Calculated properties

With r²SCAN, we obtain for MnNi<sub>4</sub>Cu<sub>3</sub> [P2/c, No. 13] an energy above hull of 89 meV/atom, a cohesive energy of 4.20 eV/atom, a states at Fermi level of 0.77 per eV per atom, an unenhanced Sommerfeld coefficient of 14.56 mJ/(mol K²) and a density of 8.89 g/cm³.
Calculations on BaPd<sub>5</sub>Sn<sub>3</sub> [Cmcm, No. 63] with r²SCAN yield an energy above hull of 1 meV/atom, a cohesive energy of 4.23 eV/atom, a states at Fermi level of 0.40 per eV per atom, an unenhanced Sommerfeld coefficient of 8.55 mJ/(mol K²), a density of 8.73 g/cm³ and a formation energy with spin-orbit coupling of -0.635 eV/atom.
With r2SCAN+rVV10, we obtain for Fe4Te3Se [Imm2] an energy above hull of 0.0 meV/atom, a cohesive energy of 3.91 eV/atom, a states at Fermi level of 0.11 per eV per atom, an unenhanced Sommerfeld coefficient of 2.00 mJ/(mol K²), a density of 5.95 g/cm³ and a formation energy with spin-orbit coupling of -0.170 eV/atom.
With r²SCAN, we obtain for ordered CaGa<sub>0.5</sub>Al<sub>1.5</sub> [Pmm2, No. 25] an energy above hull of 66 meV/atom, a cohesive energy of 3.32 eV/atom, a states at Fermi level of 0.41 per eV per atom, an unenhanced Sommerfeld coefficient of 2.91 mJ/(mol K²) and a density of 2.80 g/cm³.
Calculations on La<sub>5</sub>IrS<sub>4</sub> [I4/m, No. 87] with r2SCAN+rVV10 yield an energy above hull of 23 meV/atom, a cohesive energy of 6.20 eV/atom, a states at Fermi level of 0.88 per eV per atom, an unenhanced Sommerfeld coefficient of 20.7 mJ/(mol K²), a density of 6.52 g/cm³ and a formation energy with spin-orbit coupling of -2.097 eV/atom.
Calculations on CaAu<sub>6</sub>Zn [P4/mmm, No. 123] with r²SCAN yield an energy above hull of 63 meV/atom, a cohesive energy of 3.35 eV/atom, a states at Fermi level of 0.33 per eV per atom, an unenhanced Sommerfeld coefficient of 6.32 mJ/(mol K²), a density of 13.3 g/cm³ and a formation energy with spin-orbit coupling of -0.345 eV/atom.
With r²SCAN, we obtain for LaTiAsO<sub>2</sub> [Cmcm, No. 63] an energy above hull of 0.0 meV/atom, a cohesive energy of 6.23 eV/atom, a states at Fermi level of 0.012 per eV per atom, an unenhanced Sommerfeld coefficient of 0.15 mJ/(mol K²) and a density of 6.15 g/cm³.
Calculations on MgCo<sub>3</sub>In<sub>2</sub> [P4/mmm, No. 123] with r²SCAN yield an energy above hull of 227 meV/atom, a cohesive energy of 3.27 eV/atom, a states at Fermi level of 0.39 per eV per atom, an unenhanced Sommerfeld coefficient of 5.52 mJ/(mol K²) and a density of 7.82 g/cm³.
With r²SCAN, we obtain for Mg3Ag4In2 [P-3m1] an energy above hull of 20 meV/atom, a cohesive energy of 2.53 eV/atom, a states at Fermi level of 0.20 per eV per atom, an unenhanced Sommerfeld coefficient of 4.32 mJ/(mol K²) and a density of 7.15 g/cm³.
Calculations on Ba<sub>2</sub>Ag<sub>2</sub>Au<sub>3</sub> [Cmcm, No. 63] with r²SCAN yield an energy above hull of 30 meV/atom, a cohesive energy of 3.44 eV/atom, a states at Fermi level of 0.26 per eV per atom, an unenhanced Sommerfeld coefficient of 4.34 mJ/(mol K²), a density of 9.63 g/cm³ and a formation energy with spin-orbit coupling of -0.562 eV/atom.
Calculations on MgAu<sub>8</sub>Sn<sub>2</sub> [Immm, No. 71] with r²SCAN yield an energy above hull of 43 meV/atom, a cohesive energy of 3.39 eV/atom, a states at Fermi level of 0.28 per eV per atom, an unenhanced Sommerfeld coefficient of 7.4 mJ/(mol K²), a density of 14.4 g/cm³ and a formation energy with spin-orbit coupling of -0.157 eV/atom.
With r2SCAN+U, we obtain for UPu<sub>6</sub>O<sub>12</sub> [R-3, No. 148] an energy above hull of 0.0 meV/atom, a states at Fermi level of 0.64 per eV per atom, an unenhanced Sommerfeld coefficient of 28.5 mJ/(mol K²), a density of 10.77 g/cm³ and a states at Fermi level with spin-orbit coupling of 0.74 per eV per atom.